Compound & Space group & Theory & Mobility of holes at 600 K by AMSET [cm²/(V s)] & Peak power factor with holes at 600 K by AMSET [μW/(cm K²)] & Seebeck coefficient with 10¹⁹ holes per cm³ at 600 K by AMSET [μV/K] & Peak figure of merit with holes at 600 K for an assumed lattice & Mobility of holes at 600 K by AMSET along the second-best axis [cm²/(V s)] & Rate at which polar phonons scatter holes in the pure crystal at 600 K [per ps] \\
\hline
trigonal ordered CdTe$_{0.2}$Se$_{0.8}$ & P3m1 & AMSET without the carriers' screening of phonons (r2SCAN's bands fitted to HSE06's, with spin-orbit coupling) & 21 & 1.9 & 240 & 0.10 & 32 & 162.9 \\